DFT results

Crystal  Symmetry  Method  Result  observed
NdVGe3  P63/mmc  r2SCAN meta-GGA  distance to the convex hull 0.0 meV/atom; density of states at the Fermi level 0.15 per eV per atom; γ_bare 1.75 mJ/(mol K²); density ρ 7.14 g/cc; M_tot (excl. 4f) 0.00 μB per formula unit  -
CaInAlS4  Cmcm  r2SCAN meta-GGA  lattice vibrational entropy at 50 K 23.1 J/(mol K); lattice vibrational entropy at 100 K 67.2 J/(mol K); lattice vibrational entropy at 200 K 146.3 J/(mol K); lattice vibrational entropy at 298 K 205.1 J/(mol K); lattice vibrational entropy at 600 K 319.2 J/(mol K); lattice vibrational entropy at 1000 K 406.7 J/(mol K)  -
RuCoCu  P-3m1  PBEsol+DMFT  coefficient of the T-linear term in the electronic heat capacity 14.508 mJ/(mol K²)  -
Ni5Ge  P2/m  PBEsol+DMFT  coefficient of the T-linear term in the electronic heat capacity 31.344 mJ/(mol K²)  -
Cu3Au2Zn3  Pmmm  r2SCAN meta-GGA  distance to the convex hull 15 meV/atom; energy of cohesion 3.01 eV per atom; density of states at the Fermi level 0.28 per eV per atom; γ_bare 5.20 mJ/(mol K²); density ρ 11.72 g/cc; ΔE_f with SOC -0.149 eV per atom  -
TaPt2B  P-3m1  PET-MAD, harmonic, on a structure that the potential relaxed and DFT didn't  upper-to-lower edge frequency ratio of the lowest phonon band gap (machine-learning potential, 1 if no gap) 1.85; zero-point energy from a machine-learned potential 43.9 meV/atom; vibrational entropy at 298 K from a machine-learning potential 122.8 J/(mol K)  -
kagome Fe3Sn2  R-3m  r2SCAN meta-GGA  distance to the convex hull 70 meV/atom; energy of cohesion 4.03 eV per atom; density of states at the Fermi level 0.53 per eV per atom; γ_bare 6.30 mJ/(mol K²); density ρ 8.21 g/cc; ΔE_f with SOC 0.071 eV per atom  -
Ba5Ru2O9(O2)  C2/c  r2SCAN meta-GGA  heat capacity at constant volume (50 K) 106 J/(mol K); heat capacity at constant volume (100 K) 209 J/(mol K); heat capacity at constant volume (200 K) 320 J/(mol K); heat capacity at constant volume (298 K) 373 J/(mol K); heat capacity at constant volume (600 K) 425 J/(mol K); heat capacity at constant volume (1000 K) 439 J/(mol K)  -
SrCu3Se3  P63/m  r2SCAN meta-GGA  distance to the convex hull 79 meV/atom; energy of cohesion 3.75 eV per atom; density of states at the Fermi level 0.54 per eV per atom; γ_bare 8.96 mJ/(mol K²); density ρ 5.33 g/cc  -
La6CuAs2  P-62m  r²SCAN+rVV10  distance to the convex hull 54 meV/atom; energy of cohesion 4.76 eV per atom; density of states at the Fermi level 0.89 per eV per atom; γ_bare 18.90 mJ/(mol K²); density ρ 6.90 g/cc  -
SrCu9Sn4  I4/mcm  r2SCAN meta-GGA  distance to the convex hull 0.0 meV/atom; energy of cohesion 3.71 eV per atom; density of states at the Fermi level 0.18 per eV per atom; γ_bare 6.2 mJ/(mol K²); density ρ 8.18 g/cc; ΔE_f with SOC -0.146 eV per atom  -
NiIn with 1 of 12 Ni atoms replaced by Zn and 1 of 12 In atoms by Al  -  r2SCAN meta-GGA  relative formation volume -6.29 %; enthalpy of formation -0.227 eV/atom; energy above competing phases 0.036 eV/atom  -
Ca3Fe5Sn3O16  Pm  r²SCAN+U  distance to the convex hull 65 meV/atom; density of states at the Fermi level 0.06 per eV per atom; γ_bare 3.5 mJ/(mol K²); density ρ 5.36 g/cc; ΔE_f with SOC -2.113 eV per atom  -
CsAuGa2  Cmcm  r2SCAN meta-GGA  distance to the convex hull 35 meV/atom; energy of cohesion 2.71 eV per atom; density of states at the Fermi level 0.48 per eV per atom; γ_bare 4.48 mJ/(mol K²); density ρ 6.70 g/cc; ΔE_f with SOC -0.278 eV per atom  -
Cs2CoF6  Fm-3m  r²SCAN+U  heat capacity at constant volume (50 K) 71.1 J/(mol K); heat capacity at constant volume (100 K) 112.5 J/(mol K); heat capacity at constant volume (200 K) 164.7 J/(mol K); heat capacity at constant volume (298 K) 189.9 J/(mol K); heat capacity at constant volume (600 K) 214.2 J/(mol K); heat capacity at constant volume (1000 K) 220.5 J/(mol K)  -
Mn2Ga9  P21/c  r2SCAN meta-GGA  distance to the convex hull 103 meV/atom; energy of cohesion 2.93 eV per atom; density of states at the Fermi level 0.32 per eV per atom; γ_bare 8.1 mJ/(mol K²); density ρ 6.58 g/cc  -
Sc2AgSn3  C2/c  r2SCAN meta-GGA  distance to the convex hull 104 meV/atom; energy of cohesion 3.83 eV per atom; density of states at the Fermi level 0.53 per eV per atom; γ_bare 7.50 mJ/(mol K²); density ρ 6.87 g/cc; ΔE_f with SOC -0.382 eV per atom  -
Pd2CuAl  P4/mmm  r2SCAN meta-GGA  distance to the convex hull 28 meV/atom; energy of cohesion 4.53 eV per atom; density of states at the Fermi level 0.29 per eV per atom; γ_bare 2.68 mJ/(mol K²); density ρ 9.27 g/cc  -
bcc Nb  -  r2SCAN meta-GGA  superconducting gap spread 22 %; London penetration depth λ_L 34 nm; coherence length in the superconducting state 16 nm; renormalized Sommerfeld coefficient γ_0(1 + λ_ep) 8.5 mJ/(K² mol of formula units); electronic density of states N(E_F) for both spin directions 1.39 per eV per atom; ħω_p 9.3 eV  Sommerfeld coefficient 7.8 mJ/(mol K²) (bcc), plasma energy 7.21 eV (from infrared Drude fit, optical)
IrPtGe  F-43m  r2SCAN meta-GGA  distance to the convex hull 50 meV/atom; energy of cohesion 5.86 eV per atom; density of states at the Fermi level 0.30 per eV per atom; γ_bare 2.16 mJ/(mol K²); density ρ 15.92 g/cc; ΔE_f with SOC -0.257 eV per atom  -
ScZrAl2  P4/mmm  r2SCAN meta-GGA  distance to the convex hull 39 meV/atom; energy of cohesion 4.70 eV per atom; density of states at the Fermi level 0.73 per eV per atom; γ_bare 6.88 mJ/(mol K²); density ρ 4.09 g/cc  -
Ga2Al4O9  P-3c1  r2SCAN meta-GGA  heat capacity at constant volume (50 K) 10 J/(mol K); heat capacity at constant volume (100 K) 57 J/(mol K); heat capacity at constant volume (200 K) 172 J/(mol K); heat capacity at constant volume (298 K) 249 J/(mol K); heat capacity at constant volume (600 K) 334 J/(mol K); heat capacity at constant volume (1000 K) 358 J/(mol K)  -
ReCrB2  Amm2  PBEsol+DMFT  coefficient of the T-linear term in the electronic heat capacity 7.340 mJ/(mol K²)  -
FeNiSi2  P4/mmm  PBEsol+DMFT  coefficient of the T-linear term in the electronic heat capacity 9.336 mJ/(mol K²)  -